Computed values

MgZnAl in P-62m
functional: r²SCAN
hull distance: 19 meV atom⁻¹
cohesive energy per atom: 2.33 eV atom⁻¹
DOS(E_F): 0.32 per eV per atom
bare Sommerfeld coefficient: 2.28 mJ/(mol K²)
crystal density: 3.69 g/cc

RhPdAgIn in F-43m, no. 216
functional: r²SCAN
hull distance: 43 meV atom⁻¹
cohesive energy per atom: 4.01 eV atom⁻¹
DOS(E_F): 0.19 per eV per atom
bare Sommerfeld coefficient: 1.76 mJ/(mol K²)
crystal density: 11.06 g/cc

In2Si2O7 in C2/m
functional: GGA-PBEsol
mean linear thermal expansivity at 300 K: 2.230 ppm/°C
Grüneisen parameter at 300 K: 0.448
constant-pressure heat capacity (Cp) at 300 K: 189.5 J/(mol K)
entropy at 298.15 K: 190.0 J/(mol K)

C15 YNi2
functional: r²SCAN
vibrational entropy S_vib at T = 50 K: 8.4 J/(mol K)
vibrational entropy S_vib at T = 100 K: 32.1 J/(mol K)
vibrational entropy S_vib at T = 200 K: 72.9 J/(mol K)
vibrational entropy S_vib at T = 298 K: 100.5 J/(mol K)
vibrational entropy S_vib at T = 600 K: 151.2 J/(mol K)
vibrational entropy S_vib at T = 1000 K: 189.0 J/(mol K)